First-principles data

According to SOGGA, Ta<sub>2</sub>Ru<sub>3</sub>Rh<sub>3</sub> (Pm) has a volume of the unit cell (8 atoms) of 113.3 Å³. At the rev-vdW-DF2 level, W<sub>4</sub>Te<sub>3</sub>Se<sub>5</sub> (Cm) shows a unit cell volume of 540.7 Å³ and a number of formula units Z of 2. At the r²SCAN+SOC level, ZrTaN (P4/nmm) shows a unit cell volume of 86.76 Å³ and a number of formula units Z of 2. According to PBEsol, Ge3SSe2 (I4/mmm) has a cell volume of 248.6 Å³, a number of formula units Z of 2 and a volume per atom of 20.72 Å³. According to AM05, RhCo<sub>2</sub>Al<sub>4</sub> (R-3m) has a cell volume (hexagonal axes, Z = 3) of 277.7 Å³. According to r2SCAN, LiAlSi (F-43m) has a volume of the unit cell of 207.2 Å³, a number of formula units Z of 4 and a volume per atom of 17.27 Å³. According to r²SCAN+rVV10, gold(I) chloride (F-43m) has a unit-cell volume of 205.8 Å³ and a number of atoms in the cell of 8. According to PBEsol, In<sub>7</sub>AlP<sub>3</sub>Sb<sub>5</sub> (P3m1) has a volume of the conventional unit cell of 484.5 Å³ and a number of atoms in the cell of 16. At the PBE level, Y<sub>3</sub>Au<sub>3</sub>Sb<sub>4</sub> (I-43d) shows a conventional cell volume of 984.8 Å³, a number of formula units Z of 4 and a volume per atom of 24.62 Å³. At the r2SCAN level, Y<sub>6</sub>BeSe<sub>5</sub> (C2/m) shows a volume of the unit cell (Z = 2) of 575.0 Å³. According to PBEsol, ZrSn2N4 (R3m) has a unit-cell volume (hexagonal axes) of 560.8 Å³ and a number of formula units Z of 6. At the MACE-MPA-0 (machine-learned potential) level, SnPb<sub>3</sub>S<sub>4</sub> (Pm-3m) shows a volume of the conventional unit cell (8 atoms) of 213.7 Å³.